Simulation summary

* NaBaOH in P4/nmm, #129: r2SCAN (remark: doubtful) directional harmonic mean hole mass ⟨1/m_h*⟩⁻¹ 1.458 m_0
* Ti3S2Se4 in P3m1, #156, -1% (0001) biaxial strain: r2SCAN+D3(BJ) minimum optical phonon frequency ω_min at the Γ point (imaginary modes negative) 26.52 cm⁻¹
* Al2AsSb in Pmm2: LAK effective mass of electrons 0.31 m_0
* KHoP4O12 in C2/c, #15: r2SCAN first moment of the normalized potassium partial phonon density of states 103 cm⁻¹, first moment of the normalized holmium partial phonon density of states 133 cm⁻¹, first moment of the normalized phosphorus partial phonon density of states 643 cm⁻¹, first moment of the normalized oxygen partial phonon density of states 531 cm⁻¹
* Sb2S3 in C2/m, #12, p-type conduction: r2SCAN+SOC (remark: The undoped crystal's own electrons and holes change the coefficient by 10 μV/K or more up to 10¹⁸ per cm³ at 900 K, and the second set's often at heavier doping and lower temperature too. Those values hang on the gap, and on giving electrons and holes the same relaxation time. r2SCAN usually makes a gap too narrow. HSE06 gives these bands a gap of 1.69 eV) 600 K Seebeck coefficient when doped to 1e+18 carriers per cubic centimeter 720 μV K⁻¹, 600 K Seebeck coefficient when doped to 1e+19 carriers per cubic centimeter 522 μV K⁻¹, 600 K Seebeck coefficient when doped to 1e+20 carriers per cubic centimeter 323 μV K⁻¹, 600 K Seebeck coefficient when doped to 1e+21 carriers per cubic centimeter 121 μV K⁻¹
* Mg5Al(OH)13·4H2O in P1, #1: r2SCAN+rVV10 E_form -1.66 eV per atom
* YAl5 in P6_322, #182: r2SCAN width of the hyperbolic region 0.00 eV, mean imaginary part of the interband dielectric function from 800 to 2500 nm 84
* MgZnSe2 in P-6m2, #187, under uniaxial strain of +3% in the [0001] direction, other dimensions fixed: PET-MAD-S 1.6+D3(BJ) (machine-learned potential) strain energy per atom 4.571 meV per atom, longitudinal stress in uniaxial tension (+) or compression (−) 1.967 GPa